DFT results

Crystal; Space group; System; Functional; Remark; Result; experimental value
C1 In1 Ta1 Ti1; P-6m2; -; r2SCAN; -; "hull distance 0.0 meV atom⁻¹; cohesive energy of the solid 6.33 eV atom⁻¹; Fermi-level density of states 0.35 per eV per atom; bare linear specific-heat coefficient γb 3.28 mJ/(mol K²); density 9.75 g/cm^3; formation enthalpy with spin-orbit coupling -0.671 eV atom⁻¹"; -
Ca1 O13 Si3 Y4; P6₃; -; r2SCAN; -; "constant-volume heat capacity (Cv, 50 K) 52 J/(mol K); constant-volume heat capacity (Cv, 100 K) 153 J/(mol K); constant-volume heat capacity (Cv, 200 K) 294 J/(mol K); constant-volume heat capacity (Cv, 298 K) 372 J/(mol K); constant-volume heat capacity (Cv, 600 K) 468 J/(mol K); constant-volume heat capacity (Cv, 1000 K) 502 J/(mol K)"; -
GdNi2P2; I4/mmm; -; r2SCAN; -; "hull distance 0.0 meV atom⁻¹; cohesive energy of the solid 5.09 eV atom⁻¹; Fermi-level density of states 0.31 per eV per atom; bare linear specific-heat coefficient γb 3.70 mJ/(mol K²); density 7.91 g/cm^3"; -
Au2 Ca2 Ga3 In1; Cm; -; r2SCAN; -; "hull distance 16 meV atom⁻¹; cohesive energy of the solid 3.37 eV atom⁻¹; Fermi-level density of states 0.27 per eV per atom; bare linear specific-heat coefficient γb 5.04 mJ/(mol K²); density 8.05 g/cm^3; formation enthalpy with spin-orbit coupling -0.640 eV atom⁻¹"; -
Fe1 Mo1 Ta2; Fm-3m; -; PBEsol+DMFT; -; Sommerfeld constant 5.196 mJ/(mol K²); -
VMnSi; P-62m; -; r2SCAN; -; "hull distance 41 meV atom⁻¹; cohesive energy of the solid 4.63 eV atom⁻¹; Fermi-level density of states 0.65 per eV per atom; bare linear specific-heat coefficient γb 4.59 mJ/(mol K²); density 5.82 g/cm^3"; -
YPd5Ga; P4/mmm; -; r2SCAN; -; "hull distance 50 meV atom⁻¹; cohesive energy of the solid 4.65 eV atom⁻¹; Fermi-level density of states 0.29 per eV per atom; bare linear specific-heat coefficient γb 4.83 mJ/(mol K²); density 9.73 g/cm^3"; -
Fe1 Hf3 Rh2; P4/mmm; -; PBEsol+DMFT; -; Sommerfeld constant 21.126 mJ/(mol K²); -
amorphous C₉₅H₅ (mass density 3.254 g cm⁻³); -; -; r²SCAN+rVV10; "a learned potential made the glass; the glass is under strong stress"; "S_vib(300 K) 0.376 k_B per atom; zero-point vibrational energy 185 meV atom⁻¹"; -
Pd5Pt5Cu2; C2/m; -; r2SCAN; -; "hull distance 16 meV atom⁻¹; cohesive energy of the solid 4.80 eV atom⁻¹; Fermi-level density of states 1.21 per eV per atom; bare linear specific-heat coefficient γb 34.3 mJ/(mol K²); density 15.55 g/cm^3; formation enthalpy with spin-orbit coupling -0.077 eV atom⁻¹"; -
TlPd2TiO5; Pmmm; -; PET-MAD, harmonic, at constant volume, on a structure that the potential relaxed and DFT didn't; -; harmonic vibrational heat capacity at T = 298 K using a machine-learning force field (MLFF) 178.2 J/(mol K); -
Ca1 Ga2 Ir2 Mg1; P-3m1; -; r2SCAN; -; "cohesive energy of the solid 4.54 eV atom⁻¹; Fermi-level density of states 0.31 per eV per atom; bare linear specific-heat coefficient γb 4.38 mJ/(mol K²); density 8.92 g/cm^3; formation enthalpy with spin-orbit coupling -0.567 eV atom⁻¹"; -
Rh4PdPt5; P4/mmm; -; r2SCAN; -; "hull distance 3 meV atom⁻¹; cohesive energy of the solid 5.45 eV atom⁻¹; Fermi-level density of states 1.28 per eV per atom; bare linear specific-heat coefficient γb 30.2 mJ/(mol K²); density 16.88 g/cm^3; formation enthalpy with spin-orbit coupling -0.036 eV atom⁻¹"; -
CaCN2; R-3m; -; r²SCAN, harmonic, at constant volume; -; harmonic vibrational heat capacity at 298 K calculated with r2SCAN 67.6 J/(mol K); heat capacity = 83.2 J/(mol K) (F5_1, 298 K)
Gd1 Li1 Te2; P3m1; -; harmonic phonons (r²SCAN, with PBEsol's Born charges); -; "upper-to-lower edge frequency ratio of the lowest phonon band gap (r2SCAN, 1 if no gap) 1.36; zero-point energy EZP from r2SCAN phonons 24.7 meV atom⁻¹; r2SCAN vibrational entropy at 298 K 165.6 J/(mol K); harmonic vibrational heat capacity at 298 K calculated with r2SCAN 95.2 J/(mol K); CV per unit volume at 298 K (r²SCAN, harmonic) 1.23 MJ/(m³·K)"; -
MgZrRh; Pnma; (001) surface, 4.1 Å film; PBEsol+DMFT; -; Sommerfeld constant 5.703 mJ/(mol K²); -
amorphous Fe71B22C7; -; -; r2SCAN; a learned potential made the glass; "S_vib(300 K) 2.81 k_B per atom; zero-point vibrational energy 53.8 meV atom⁻¹"; -
C₄H₁₀N₂O₁₀Zn; C2/c; -; r²SCAN+rVV10; -; "phonon entropy Sph(50 K) 38 J/(mol K); phonon entropy Sph(100 K) 111 J/(mol K); phonon entropy Sph(200 K) 232 J/(mol K); phonon entropy Sph(298 K) 335 J/(mol K); phonon entropy Sph(600 K) 589 J/(mol K); phonon entropy Sph(1000 K) 840 J/(mol K)"; -
NiSn with Pt on 4 of 10 Ni sites and Sb on 5 of 10 Sn sites; -; -; r2SCAN; -; "relative formation volume ΔVf/V_elements -12.3 %; heat of formation -0.409 eV/atom; reaction energy for formation from competing phases 0.013 eV/atom"; -
Sr2Pt3AlSi4; P-4m2; -; r2SCAN; -; "hull distance 36 meV atom⁻¹; cohesive energy of the solid 5.16 eV atom⁻¹; Fermi-level density of states 0.35 per eV per atom; bare linear specific-heat coefficient γb 8.2 mJ/(mol K²); density 8.09 g/cm^3; formation enthalpy with spin-orbit coupling -0.863 eV atom⁻¹"; -
Mg2Ru5P3; Cmc21; -; r2SCAN; -; "hull distance 41 meV atom⁻¹; cohesive energy of the solid 5.04 eV atom⁻¹; Fermi-level density of states 0.37 per eV per atom; bare linear specific-heat coefficient γb 8.7 mJ/(mol K²); density 7.80 g/cm^3"; -
Bi2 Li3 Y1; P-3m1; -; r²SCAN+rVV10, quasi-harmonic to first order, at constant pressure, with the electrons' part, if any; -; r2SCAN-calculated heat capacity Cp at room temperature 141.0 J/(mol K); -
Ge1 In1 N2 V4; P-6m2; -; PBEsol+DMFT; -; Sommerfeld constant 20.144 mJ/(mol K²); -
Ir1 Pt1; Pmmn; -; PET-OMAD-S (machine-learned potential); -; "lowest zone-center optical phonon frequency (negative if imaginary) 95.77 cm^-1; mean linear expansion coefficient α at room temperature 7.106 ppm/K; Grüneisen parameter at room temperature 2.338; heat capacity Cp at room temperature 48.68 J/(mol K); 298.15 K entropy 72.64 J/(mol K)"; -
Cr1 Pd5 Se1; P4/mmm; -; r2SCAN; -; "hull distance 45 meV atom⁻¹; cohesive energy of the solid 3.98 eV atom⁻¹; Fermi-level density of states 0.81 per eV per atom; bare linear specific-heat coefficient γb 13.37 mJ/(mol K²); density 9.88 g/cm^3"; -
Ag2 Au2 Zn1; C2/c; -; r2SCAN; -; "hull distance 34 meV atom⁻¹; cohesive energy of the solid 2.91 eV atom⁻¹; Fermi-level density of states 0.27 per eV per atom; bare linear specific-heat coefficient γb 3.15 mJ/(mol K²); density 13.4 g/cm^3; formation enthalpy with spin-orbit coupling -0.103 eV atom⁻¹"; -
In3 N3 Nb2 Sc4; C2/c; -; r2SCAN; -; "hull distance 47 meV atom⁻¹; cohesive energy of the solid 5.40 eV atom⁻¹; Fermi-level density of states 0.24 per eV per atom; bare linear specific-heat coefficient γb 6.7 mJ/(mol K²); density 6.33 g/cm^3"; -
Au6 Y1 Zn6; P6/mmm; -; r2SCAN; -; "hull distance 0.0 meV atom⁻¹; cohesive energy of the solid 2.99 eV atom⁻¹; Fermi-level density of states 0.24 per eV per atom; bare linear specific-heat coefficient γb 7.3 mJ/(mol K²); density 12.75 g/cm^3; formation enthalpy with spin-orbit coupling -0.418 eV atom⁻¹"; -
Ba1 Ga1 O8 P2; C2/m; -; r2SCAN; -; "hull distance 83 meV atom⁻¹; cohesive energy of the solid 5.32 eV atom⁻¹; Fermi-level density of states 0.29 per eV per atom; bare linear specific-heat coefficient γb 8.3 mJ/(mol K²); density 4.08 g/cm^3"; -
Ge4 Ni2 Ta1 Zr1; P4mm; +3.6% shear strain between [001] and [100]; PBEsol+DMFT; -; Sommerfeld constant 20.616 mJ/(mol K²); -
Fe1 Ir1 La1 Si2; I-4m2; -; PBEsol+DMFT; -; Sommerfeld constant 7.045 mJ/(mol K²); -
Ac3Ni2MnO9; P-3m1; -; r²SCAN+U; -; "hull distance 9 meV atom⁻¹; Fermi-level density of states 0.07 per eV per atom; bare linear specific-heat coefficient γb 2.4 mJ/(mol K²); density 9.16 g/cm^3; formation enthalpy with spin-orbit coupling -2.709 eV atom⁻¹"; -